DFT results

tetragonal Zn2GeSiP4 in I-4 by evGW0 from r2SCAN => minimum vertical QP gap in eigenvalue-only self-consistent GW with fixed W (evGW0) 2.26 eV